Computed values

When monoclinic LiSrMnCl6 (C2) is calculated with r2SCAN+U+rVV10, the net magnetization is 0.44 μB/atom. We ran r2SCAN+U on orthorhombic CaNiFeO(PO4)2 (Pnma) and found that its formation enthalpy is -2.32 eV/atom.